Computed values

With r2SCAN+rVV10, we obtain for BaUWO7 (space group Cmcm) a shear modulus of 31 GPa and a Young's modulus of 82 GPa.